DFT results

According to DFT (r2SCAN), AlZnBa (space group #187) has a magnetic moment of 0.1 μB per atom.

According to r2SCAN+D4, N<sub>2</sub>S<sub>3</sub>O (space group #1) has a ρ of 2.01 g/cc.

According to DFT (LDA), In2AlN2As (space group I-4m2) has a near-Fermi-level density of states (DOS, window half-width ≈ 0.2 eV) of 0.121 states/eV per atom.

At the time-dependent r2SCAN level, OsWSi (space group #62) shows a TDDFT principal electron energy-loss peak position of 25.2 eV.